Calculated properties

Compound	Space group	System	Theory	Remark	E$_{surf}$ [J m-2]
cubic intermetallic ZrAg$_2$In(110)	Fm$\bar{3}$m, no. 225	4.7 Å film	BEEF-vdW	doubtful: it includes the strain energy of another functional's geometry	0.92